| crystal | space group | method | remark | result |
|---|---|---|---|---|
| Cd2Si2P3Sb | C2 | DFT-r2SCAN | - | unit cell volume 372.0 Å³; number of formula units Z 2 |
| Zr2Se3S3 | Pm | r²SCAN+rVV10 | - | unit cell volume 183.3 Å³; number of atoms in the cell 8 |
| AgFe(CO3)2 | R-3 | r²SCAN+U | - | unit cell volume (hexagonal axes, 30 atoms) 325.8 Å³ |
| perovskite CrYO3 | - | DFT-r2SCAN | not the ground state | unit cell volume (20 atoms) 219.8 Å³; volume per atom 10.99 Å³ |
| Be4Ir7Si3 | R-3m | DFT-r2SCAN | - | unit cell volume (hexagonal axes, Z = 3) 490.1 Å³ |
| MoWTe4 | Pm | PBE+D3(BJ) | - | unit cell volume (12 atoms) 293.8 Å³ |
| HgPb5S4Se2 | P-6m2 | DFT-PBEsol | - | unit cell volume 377.5 Å³; number of atoms in the cell 12; volume per atom 31.46 Å³ |
| Mo2Zr Laves phase | - | DFT-r2SCAN | - | unit cell volume (24 atoms) 437.5 Å³ |
| TiZrSr2O6 | P4/mmm | PBE+U | - | unit cell volume 135.5 Å³; number of atoms in the cell 10 |
| NaCl-type SnSb | - | DFT-PBEsol | - | unit cell volume 226.2 Å³; number of formula units Z 4 |
| YCoSn | P-62m | DFT-r2SCAN | - | unit cell volume 181.7 Å³; number of atoms in the cell 9 |
| Mg2CdZnS4 | P-42m | DFT (LDA) | - | unit cell volume (8 atoms) 171.6 Å³ |